First-principles data

Calculations on the (10-10) surface of Zr6NiBi2 (P-62m) (ending in Zr over Bi) with r2SCAN yield a work function φ of 3.9 eV.

With HISS, we obtain for the (100) CoNiRu surface (C2/m, no. 12) (slab thickness = 10.5 Å) (remark: doubtful) a work function φ of 3.8 eV.

Calculations on the (001) surface of Ni3Pt5 (P4/mmm) (ending in Pt over Ni, Pt and Ni) with r2SCAN yield a work function φ of 5.5 eV.

With r2SCAN, we obtain for the (101) PdSi<sub>3</sub>Sr surface (I4mm, no. 107) (terminated by half a layer of Sr, with Si beneath) a work function φ of 2.6 eV.

With PBEsol, we obtain for the (010) N<sub>5</sub>Sc<sub>4</sub>Zr surface (Immm, no. 71) (slab thickness = 4.5 Å) a work function φ of 2.0 eV.

With r2SCAN+rVV10, we obtain for the (001) surface of ZrSb2 (P4/nmm) a work function φ of 4.9 eV.

With PBEsol, we obtain for the (100) CoSn<sub>2</sub> surface (I4/mcm, no. 140) (slab thickness = 6.3 Å) a work function φ of 4.2 eV.

Calculations on the (10-10) Ge<sub>2</sub>In<sub>3</sub>RuY<sub>3</sub> surface (P-62m, no. 189) (slab thickness = 18.8 Å) with LDA yield a work function φ of 3.5 eV.

Calculations on the (301) surface of Pd6CuSn2 (P42/mnm) with r2SCAN yield a work function φ of 4.8 eV.

Calculations on the (11-22) N<sub>4</sub>O<sub>2</sub>Ti<sub>9</sub> surface (P-3c1, no. 165) with r2SCAN yield a work function φ of 3.7 eV.

Calculations on the (010) AuLa<sub>2</sub>Sn<sub>2</sub> surface (C2/m, no. 12) (AuLa2Sn2-terminated, with AuLa2Sn2 beneath) with r2SCAN yield a work function φ of 3.5 eV.

With optPBE-vdW, we obtain for the (0001) CoMgO<sub>3</sub> surface (R-3, no. 148) (slab thickness = 13.5 Å) a work function φ of 7.1 eV.

Calculations on the (010) Ag<sub>3</sub>F<sub>2</sub>Se surface (Immm, no. 71) (slab thickness = 5.2 Å) with r2SCAN (remark: doubtful) yield a work function φ of 5.3 eV.

With HSE06, we obtain for the (100) CuRh<sub>3</sub> surface (I4/mmm, no. 139) (slab thickness = 5.6 Å) a work function φ of 4.8 eV.

Calculations on the (221) GaIn<sub>2</sub>Na surface (P4/mmm, no. 123) with PBEsol yield a work function φ of 3.4 eV.

Calculations on the (103) Cu<sub>2</sub>Si<sub>2</sub>Sr surface (I4/mmm, no. 139) with PBEsol yield a work function φ of 3.6 eV.

Calculations on the (001) AgAl<sub>3</sub>Au<sub>2</sub>Ti<sub>3</sub> surface (Cmcm, no. 63) with r2SCAN yield a work function φ of 4.6 eV.

With r2SCAN, we obtain for the (011) B<sub>4</sub>V<sub>3</sub> surface (Immm, no. 71) (V-terminated, with B beneath) a work function φ of 3.6 eV.

Calculations on the (102) B<sub>5</sub>CN<sub>4</sub> surface (Pmma, no. 51) with PBEsol yield a work function φ of 4.8 eV.

With r2SCAN, we obtain for the (100) In<sub>2</sub>IrO<sub>6</sub> surface (P4<sub>2</sub>/mnm, no. 136) (O-terminated, with 2 O beneath) a work function φ of 7.0 eV.

Calculations on the (101) surface of Sc2SbSe (Pnma) (ending in Se over Sc) with r2SCAN yield a work function φ of 4.0 eV.

Calculations on the (010) SeTi<sub>3</sub> surface (Cmcm, no. 63) (slab thickness = 4.7 Å) with mBEEF yield a work function φ of 3.8 eV.

Calculations on the (100) CrSe<sub>4</sub>Te<sub>2</sub>W<sub>2</sub> surface (Pc, no. 7) (Te-terminated, with Cr beneath) with r2SCAN+rVV10 yield a work function φ of 4.7 eV.

With r2SCAN, we obtain for the (110) AuO<sub>6</sub>Pt<sub>2</sub>Zn surface (Cmmm, no. 65) (O-terminated, with PtAu beneath) a work function φ of 5.7 eV.